Simulation summary

LDA run on rhombohedral S₃Zr₂ in R3̄, no. 148 finished: mean density of states in a window of roughly ±0.4 eV centred on E_F = 0.465 states/eV per atom
r2SCAN run on chalcopyrite MgP₂Si in I4̄2d, no. 122, (110) surface finished: E_surf = 0.9 J/m2